| crystal | symmetry | theory | result |
|---|---|---|---|
| Sr2CePtO6 | C2/m | r²SCAN + spin-orbit coupling | bandgap (r2SCAN, SOC included) 1.46 eV |
| Ta3MnGa2C2 | P3m1, #156 | r2SCAN | Mn spin moment magnitude (with SOC) 2.88 Bohr magnetons; net spin magnetic moment including spin–orbit interaction 2.87 μB per formula unit |